Heusler NbCo2Al (Fm-3m), +0.8% biaxial strain in the (001) plane | PBEsol+DMFT | γel: 28.408 mJ/(mol K²)
BaMgAs2 (I4/mmm) | r²SCAN+rVV10 | E_hull: 90 meV atom⁻¹ | cohesive energy: 3.54 eV atom⁻¹ | total density of states (TDOS) at EF: 0.20 per eV per atom | bare linear specific-heat coefficient γb: 1.92 mJ/(mol K²) | theoretical density: 4.86 g/cm3
Y4NS3 (Cmmm) | r2SCAN meta-GGA | E_hull: 39 meV atom⁻¹ | cohesive energy: 5.92 eV atom⁻¹ | total density of states (TDOS) at EF: 0.33 per eV per atom | bare linear specific-heat coefficient γb: 6.32 mJ/(mol K²) | theoretical density: 4.94 g/cm3
CoNi (Pmma), external pressure of 20 GPa | PBEsol+DMFT | γel: 36.10 mJ/(mol K²)
CuAu7 (Fm-3m) | r2SCAN meta-GGA | E_hull: 22 meV atom⁻¹ | cohesive energy: 3.48 eV atom⁻¹ | total density of states (TDOS) at EF: 0.26 per eV per atom | bare linear specific-heat coefficient γb: 4.96 mJ/(mol K²) | theoretical density: 17.72 g/cm3 | formation enthalpy with spin-orbit coupling: 0.000 eV atom⁻¹
Ba3Ga2Sb4 (C2/m) | r²SCAN+rVV10 | E_hull: 51 meV atom⁻¹ | cohesive energy: 3.54 eV atom⁻¹ | total density of states (TDOS) at EF: 0.15 per eV per atom | bare linear specific-heat coefficient γb: 3.15 mJ/(mol K²) | theoretical density: 5.58 g/cm3 | formation enthalpy with spin-orbit coupling: -0.884 eV atom⁻¹
HfTiV2Ge2 (I4mm) | PBEsol+DMFT | γel: 9.924 mJ/(mol K²)
Ta5Ge (P-3c1) | PET-MAD, harmonic, on a structure that the potential relaxed and DFT didn't | upper-to-lower edge frequency ratio of the lowest phonon band gap (machine-learning potential, 1 if no gap): 1 | MLIP zero-point energy E_ZPE: 24.8 meV atom⁻¹ | vibrational entropy at 298 K from a machine-learning potential: 228.0 J/(mol K)